Computed values

TaZrAs (I4/mmm, #139)
functional: DFT-r2SCAN
interband ε2 (3 eV): 16
interband ε2 (5 eV): 12

Al₂Cu₄La₃ (C2/m, #12)
functional: DFT-r2SCAN
interband ε2 (3 eV): 8.0
interband ε2 (5 eV): 7.0

Al₆AuGd₂Si₄ (R3̄m, #166)
functional: DFT-r2SCAN
interband ε2 (3 eV): 18
interband ε2 (5 eV): 10

LaNiGe (I41md)
functional: DFT-r2SCAN
interband ε2 (3 eV): 10
interband ε2 (5 eV): 8.3

Pt₅Pd₂Sc₅ (C2/m, #12)
functional: DFT-r2SCAN
interband ε2 (0.5 eV): 123
interband ε2 (0.75 eV): 60
interband ε2 (1 eV): 33
interband ε2 (1.25 eV): 22
interband ε2 (1.5 eV): 18
interband ε2 (2 eV): 13

GaCuPd₂ (P4/mmm, #123)
functional: DFT-r2SCAN
interband ε2 (3 eV): 12
interband ε2 (5 eV): 6.3

Rh₃LaGe₂ (Imma, #74)
functional: DFT-r2SCAN
interband ε2 (0.5 eV): 55
interband ε2 (0.75 eV): 45
interband ε2 (1 eV): 31
interband ε2 (1.25 eV): 31
interband ε2 (1.5 eV): 30
interband ε2 (2 eV): 21

LaWMoSi2C (Pmmm)
functional: DFT-r2SCAN
interband ε2 (3 eV): 15
interband ε2 (5 eV): 9.8

Ca2MgPd3Sn4 (P-4m2)
functional: DFT-r2SCAN
interband ε2 (3 eV): 7.6
interband ε2 (5 eV): 5.9

Y₆Sb₃PSe₂ (C2/m, #12)
functional: r²SCAN+rVV10
interband ε2 (3 eV): 10
interband ε2 (5 eV): 8.5

Pt₃Zr₂Si₄ (Cmce, #64)
functional: DFT-r2SCAN
interband ε2 (3 eV): 15
interband ε2 (5 eV): 11

AgCu₄Pd (Cmmm, #65)
functional: DFT-r2SCAN
interband ε2 (3 eV): 7.9
interband ε2 (5 eV): 5.5

PdTi₄C₂ (Cmcm, #63)
functional: DFT-r2SCAN
interband ε2 (3 eV): 15
interband ε2 (5 eV): 9.9

Nb₂SiC (P6₃/mmc, #194)
functional: DFT-r2SCAN
interband ε2 (3 eV): 16
interband ε2 (5 eV): 12

copper(I) hexafluoroantimonate (CuSbF₆) (P3̄1c, #163)
functional: DFT-r2SCAN
interband ε2 (3 eV): 0.00
interband ε2 (5 eV): 0.49

Al₆AuDy₂Si₄ (R3̄m, #166)
functional: DFT-r2SCAN
interband ε2 (0.5 eV): 18
interband ε2 (0.75 eV): 20
interband ε2 (1 eV): 15
interband ε2 (1.25 eV): 13
interband ε2 (1.5 eV): 17
interband ε2 (2 eV): 21